Computed values

| Formula | Space group | Functional | Remark | Result |
|---|---|---|---|---|
| CdBeS2 | I-42d | DFT (r2SCAN) | - | electronic contribution to the dielectric constant 5.37; lowest optical phonon frequency at Γ 77 cm^-1; max. Gamma-point phonon frequency (incl. LO/TO splitting) 575 cm^-1; mean wavenumber of the polar vibrational modes 200 cm^-1 |
| Ba2BiIrO6 | P-1 | PBEsol+U | - | electronic contribution to the dielectric constant 14.0; ionic part of the relative permittivity 37.6; RI 3.75; n_max − n_min 0.699; reflectance in the transparent region below the gap 0.335; electronic contribution to the polarizability 29.1 Å³ per formula unit |
| Zr15VO32 | P1 | r²SCAN+U and HSE06 | - | electronic contribution to the dielectric constant 4.58; ionic part of the relative permittivity 15.3; RI 2.14; n_max − n_min 0.067; reflectance in the transparent region below the gap 0.132; electronic contribution to the polarizability 73.2 Å³ per formula unit |
| HfZrSeS5 | Pm | hybrid DFT (HSE06) | - | electronic contribution to the dielectric constant 6.89; RI 2.62; n_max − n_min 0.499; reflectance in the transparent region below the gap 0.201; electronic contribution to the polarizability 26.9 Å³ per formula unit |
| Y2Ag3ScS6 | C2/m | DFT (r2SCAN) | has imaginary modes | electronic contribution to the dielectric constant 6.62; RI 2.57; n_max − n_min 0.190; reflectance in the transparent region below the gap 0.194; electronic contribution to the polarizability 41.2 Å³ per formula unit; highest longitudinal-optic (LO) polar mode frequency 365 cm^-1 |
| FeAu3O6 | C2/m | hybrid DFT (HSE06) | - | electronic contribution to the dielectric constant 6.56; RI 2.56; n_max − n_min 0.637; reflectance in the transparent region below the gap 0.192; electronic contribution to the polarizability 20.1 Å³ per formula unit |
| Na2SrP4O12 | P4/nbm | DFT (r2SCAN) | - | electronic contribution to the dielectric constant 2.46; ionic part of the relative permittivity 4.26; RI 1.57; n_max − n_min 0.044; reflectance in the transparent region below the gap 0.049; electronic contribution to the polarizability 18.9 Å³ per formula unit |
| HgP2 | P63/mmc | hybrid DFT (HSE06) | - | electronic contribution to the dielectric constant 19.6; RI 4.43; n_max − n_min 1.018; reflectance in the transparent region below the gap 0.399; electronic contribution to the polarizability 13.9 Å³ per formula unit |
| Ba2FeUO6 | Fm-3m | hybrid DFT (HSE06) | - | electronic contribution to the dielectric constant 4.63; RI 2.15; n_max − n_min 0.000; reflectance in the transparent region below the gap 0.133; electronic contribution to the polarizability 19.2 Å³ per formula unit |
| Sr4CoTaO8 | Cmmm | hybrid DFT (HSE06) | - | electronic contribution to the dielectric constant 4.16; RI 2.04; n_max − n_min 0.003; reflectance in the transparent region below the gap 0.117; electronic contribution to the polarizability 23.1 Å³ per formula unit |
| Ca4Al6WO16 | I-4 | DFT (r2SCAN) | - | electronic contribution to the dielectric constant 2.63; RI 1.62; n_max − n_min 0.002; reflectance in the transparent region below the gap 0.056; electronic contribution to the polarizability 34.0 Å³ per formula unit; highest longitudinal-optic (LO) polar mode frequency 976 cm^-1 |
| Sr2CrWO6 | P2_1/c | r²SCAN+U and HSE06 | - | electronic contribution to the dielectric constant 6.01; ionic part of the relative permittivity 15.2; RI 2.45; n_max − n_min 0.209; reflectance in the transparent region below the gap 0.177; electronic contribution to the polarizability 18.1 Å³ per formula unit |
| Ca2TaN3 | Cmc2_1 | hybrid DFT (HSE06) | - | electronic contribution to the dielectric constant 4.75; RI 2.18; n_max − n_min 0.061; reflectance in the transparent region below the gap 0.138; electronic contribution to the polarizability 12.9 Å³ per formula unit |
| K4MnBr6 | R-3c | hybrid DFT (HSE06) | - | electronic contribution to the dielectric constant 2.80; RI 1.67; n_max − n_min 0.004; reflectance in the transparent region below the gap 0.063; electronic contribution to the polarizability 31.2 Å³ per formula unit |
| TaFeRuGa | F-43m | hybrid DFT (HSE06) | - | electronic contribution to the dielectric constant 20.6; RI 4.54; n_max − n_min 0.000; reflectance in the transparent region below the gap 0.408; electronic contribution to the polarizability 11.3 Å³ per formula unit |
| CaCo(CO3)2 | R-3 | hybrid DFT (HSE06) | - | electronic contribution to the dielectric constant 2.87; RI 1.69; n_max − n_min 0.202; reflectance in the transparent region below the gap 0.066; electronic contribution to the polarizability 9.83 Å³ per formula unit |
| LaCu2O4 | C2/c | hybrid DFT (HSE06) | - | electronic contribution to the dielectric constant 5.81; RI 2.41; n_max − n_min 0.544; reflectance in the transparent region below the gap 0.171; electronic contribution to the polarizability 12.4 Å³ per formula unit |
| Cu2Nb8O21 | C2/m | DFT (r2SCAN) | - | electronic contribution to the dielectric constant 7.41; lowest optical phonon frequency at Γ 55 cm^-1; max. Gamma-point phonon frequency (incl. LO/TO splitting) 978 cm^-1; mean wavenumber of the polar vibrational modes 161 cm^-1 |
| CrSbF4 | Pmn2_1 | r²SCAN+U and HSE06 | - | electronic contribution to the dielectric constant 4.07; ionic part of the relative permittivity 4.82; RI 2.02; n_max − n_min 0.511; reflectance in the transparent region below the gap 0.114; electronic contribution to the polarizability 12.3 Å³ per formula unit |